{"compound": "Y4MnGa12", "space_group": "Im-3m", "method": "r2SCAN with spin–orbit coupling", "spin magnetisation [T]": 0.09}
{"compound": "iron cobalt gold nitride Fe2CoAuN", "space_group": "P4/mmm", "method": "r2SCAN with spin–orbit coupling", "spin magnetisation [T]": 1.44}
{"compound": "Ag2CuSe2O6", "space_group": "C2/m", "method": "r2SCAN with spin–orbit coupling", "spin magnetisation [T]": 0.07}
{"compound": "Zr2Ni9Zn", "space_group": "P4/mmm", "method": "r2SCAN with spin–orbit coupling", "spin magnetisation [T]": 0.10}
{"compound": "intermetallic VNi3Pt", "space_group": "Cm", "method": "r2SCAN with spin–orbit coupling", "spin magnetisation [T]": 0.20}
{"compound": "chromium molybdenum oxide CrMoO4", "space_group": "I41md", "method": "r2SCAN with spin–orbit coupling", "spin magnetisation [T]": 0.73}
{"compound": "intermetallic Co3Pd", "space_group": "I4/mmm", "method": "r2SCAN with spin–orbit coupling", "spin magnetisation [T]": 1.49}
{"compound": "intermetallic Pd13Cu3", "space_group": "Amm2", "method": "r2SCAN with spin–orbit coupling", "spin magnetisation [T]": 0.16}
{"compound": "Fe5Sb2", "space_group": "Ibam", "method": "r2SCAN with spin–orbit coupling", "spin magnetisation [T]": 1.48}
{"compound": "intermetallic La2Ni16Cu", "space_group": "R3m", "method": "r2SCAN with spin–orbit coupling", "spin magnetisation [T]": 0.37}
{"compound": "Sc4TiAu5", "space_group": "P4/mmm", "method": "r2SCAN with spin–orbit coupling", "spin magnetisation [T]": 0.09}
{"compound": "intermetallic MnFe3", "space_group": "P63/mmc", "method": "r2SCAN with spin–orbit coupling", "spin magnetisation [T]": 0.73}